Calculated properties

triclinic C12H21NO in P-1; r²SCAN+rVV10; conventional cell volume: 555.1 Å³; number of formula units Z: 2; volume per atom: 7.930 Å³
orthorhombic Mo2VN3 in Amm2; PBEsol; conventional cell volume (12 atoms): 112.8 Å³
Ga3Al2P2As3 in Cm; GFN1-xTB (tight binding); conventional cell volume: 452.1 Å³; number of formula units Z: 2
tetragonal ZnGaAlO4 in I-4; r²SCAN; conventional cell volume: 173.3 Å³; number of atoms in the cell: 14
orthorhombic HfVZnGa in F222; PET-OMat-S (machine-learned potential); conventional cell volume: 256.6 Å³; number of formula units Z: 4
cubic Ga4P3Sb in P-43m; PBEsol+D3(BJ); conventional cell volume: 174.8 Å³; number of atoms in the cell: 8
orthorhombic Mn3Co4Al in Cmmm; PBEsol; conventional cell volume (16 atoms): 177.7 Å³
orthorhombic P2CO5 in Imm2; PBE+D3(BJ); conventional cell volume: 187.6 Å³; number of formula units Z: 2; volume per atom: 11.72 Å³
tetragonal Ta3Ni4 in I4/mmm; r²SCAN+rVV10; conventional cell volume: 189.7 Å³; number of formula units Z: 2
trigonal Rb3ClI2 in P-3m1; MACE-MPA-0 (machine-learned potential); conventional cell volume (6 atoms): 276.3 Å³
monoclinic Ca4LaO(BO3)3 (lanthanum calcium oxoborate) in Cm; r²SCAN; conventional cell volume (36 atoms): 465.1 Å³
monoclinic GaAlO3 in Cm; LDA; conventional cell volume: 195.0 Å³; number of atoms in the cell: 20; volume per atom: 9.748 Å³
tetragonal Cs4UO5 in I4/m; r²SCAN+rVV10; conventional cell volume: 497.8 Å³; number of atoms in the cell: 20; volume per atom: 24.89 Å³
tetragonal Fe2NiGa in P4/mmm; r²SCAN; conventional cell volume: 47.60 Å³; number of formula units Z: 1; volume per atom: 11.90 Å³
MnTiO3 in Pnma; PET-OMat-S (machine-learned potential) (remark: not the ground state); conventional cell volume: 212.7 Å³; number of atoms in the cell: 20; volume per atom: 10.64 Å³
hexagonal Tl3I2Br in P-6m2; PBEsol; conventional cell volume (Z = 1): 232.3 Å³